Computed values

| Crystal | Space group | Method | Remark | Result |
|---|---|---|---|---|
| amorphous B–N–H (48 at.% B, 44 at.% N and 8 at.% H, mass density 2.924 g cm⁻³) | - | r2SCAN+rVV10 | a learned potential made the glass | vibrational entropy at 300 K 0.612 k_B per atom; zero-point energy 162 meV/atom |
| V6FeIn | No. 200 | DFT (r2SCAN) | - | energy above hull 109 meV/atom; cohesive energy 4.34 eV/atom; states at Fermi level 0.67 per eV per atom; unenhanced Sommerfeld coefficient 12.56 mJ/(mol K²); density 7.11 g/cm³ |
| Mg3IrSn3 | No. 194 | DFT (r2SCAN) | - | energy above hull 94 meV/atom; cohesive energy 3.37 eV/atom; states at Fermi level 0.25 per eV per atom; unenhanced Sommerfeld coefficient 4.06 mJ/(mol K²); density 6.91 g/cm³; formation energy with spin-orbit coupling -0.214 eV/atom |
| VMoNbS6 | No. 8 | PBEsol+DMFT | - | electronic heat capacity coefficient γ 7.524 mJ/(mol K²) |